First-principles data

Formula  Space group  Method  Result
NiSO4  Cmcm  optB88-vdW  volume of the conventional unit cell 257.5 Å³; number of atoms in the cell 24
CS3Tl2  C2/c  r²SCAN+rVV10  cell volume V (24 atoms) 568.3 Å³
SrCaAl  P4/nmm  AM05  unit-cell volume 209.0 Å³; number of atoms in the cell 6
Be2HgTe6Zn3  P3m1  DFT (PBEsol)  volume of the unit cell 323.5 Å³; number of formula units Z 1
Au2CsKSe2  Amm2  r2SCAN meta-GGA  volume of the unit cell 409.2 Å³; number of formula units Z 2; volume per atom 34.10 Å³
AlCu2Ni  P2/m  DFT-LDA  unit-cell volume 45.19 Å³; number of formula units Z 1
BiIn  I4/m  MACE-MPA-0 (machine-learned potential)  unit cell volume 500.1 Å³; number of formula units Z 8
IrNaS2  R-3m  r²SCAN+rVV10  unit-cell volume (hexagonal axes) 209.0 Å³; number of formula units Z 3
Sc5Si2Te2  Cmce  r2SCAN meta-GGA  conventional cell volume (36 atoms) 771.5 Å³
Ba2CdGeO5  Pmm2  DFT (PBE)  unit cell volume 157.6 Å³; number of formula units Z 1
GeHf2  I4/mcm  HSE06 hybrid DFT  cell volume (Z = 4) 232.0 Å³; volume per atom 19.34 Å³
Ag5Pt3  C2/m  r2SCAN meta-GGA  cell volume (Z = 2) 261.8 Å³; volume per atom 16.36 Å³
AlInS3  R-3  DFT (PBE)  unit cell volume (hexagonal axes) 602.8 Å³; number of atoms in the cell 30; volume per atom 20.09 Å³
Ho2ZnTiO6  P21/m  r2SCAN meta-GGA  cell volume 225.0 Å³; number of formula units Z 2
Br2HSr  Pm  DFT (PBEsol)  cell volume (Z = 2) 202.6 Å³
Ca2ZnAsSb  Cmc21  SevenNet-0 (machine-learned potential)  cell volume (20 atoms) 528.0 Å³; volume per atom 26.40 Å³
Ba2Ca2OSb2  I4/mmm  r²SCAN+rVV10  volume of the unit cell 420.8 Å³; number of formula units Z 2; volume per atom 30.06 Å³
Pb2Hg2STe3  P3m1  DFT (PBEsol)  volume of the unit cell (8 atoms) 289.4 Å³
LaVO4  I41/a  MS1  volume of the unit cell (Z = 4) 326.1 Å³; volume per atom 13.59 Å³
Sc4Y5  P6_3/mcm  r2SCAN meta-GGA  unit cell volume 524.3 Å³; number of atoms in the cell 18
Ca9Sn5  R-3  r2SCAN meta-GGA  conventional cell volume (hexagonal axes) 2696 Å³; number of formula units Z 6; volume per atom 32.09 Å³
WMn3Zn4  P4/mmm  PET-OMat-S (machine-learned potential)  cell volume (Z = 1) 112.8 Å³; volume per atom 14.10 Å³
NbP5Ti3  P3m1  r²SCAN+rVV10  unit cell volume 1124 Å³; number of atoms in the cell 72; volume per atom 15.61 Å³
Co2MnPd2  R3m  PET-OMat-S (machine-learned potential)  conventional cell volume (hexagonal axes, 15 atoms) 200.6 Å³
CoN4VW  C222_1  r2SCAN meta-GGA  cell volume V (Z = 8) 602.0 Å³
LiPo3Sr  Cmcm  r²SCAN+rVV10  cell volume V (20 atoms) 653.2 Å³
Cu5Ir  Cmmm  N12  cell volume V 144.7 Å³; number of atoms in the cell 12
SnSi2S2O4  P1  DFT (PBEsol)  conventional cell volume 160.9 Å³; number of formula units Z 1
Al6Cu3Fe6Mn  C2  PET-OMat-S (machine-learned potential)  volume of the unit cell 387.6 Å³; number of formula units Z 2
AgBa11O16Sr4  I4/mmm  r²SCAN0  unit cell volume 1252 Å³; number of atoms in the cell 64
ordered Ba0.5Ca0.5Si2  C222_1  DFT (PBEsol)  cell volume V (24 atoms) 552.1 Å³
Ag2Te3Ti  Cmc2_1  DFT (PBEsol)  cell volume V 721.1 Å³; number of atoms in the cell 24